Simulation summary

* orthorhombic hafnium diselenide (HfSe2) (Fddd): r²SCAN volume of the conventional unit cell 1881 Å³, number of formula units Z 24, volume per atom 26.13 Å³
* Tb4GaSbS9 (Aea2): LDA volume of the conventional unit cell 2476 Å³, number of atoms in the cell 120